Simulation summary

compound & symmetry & theory & result \\
\hline
Sc3Fe & Cmcm & r²SCAN & maximum spin moment within an atomic sphere 2.04 Bohr magnetons \\
Pt$_{9}$RuMg$_{2}$ & P4/mmm & r²SCAN & maximum spin moment within an atomic sphere 2.00 Bohr magnetons \\
Ga$_{8}$Fe$_{4}$Zr & I4/mmm & r²SCAN & maximum spin moment within an atomic sphere 2.31 Bohr magnetons; energy of the most stable non-altermagnetic spin configuration with respect to the most stable altermagnetic one -26 meV per magnetic atom \\
FeMn & Pmmn & r²SCAN & maximum spin moment within an atomic sphere 3.31 Bohr magnetons \\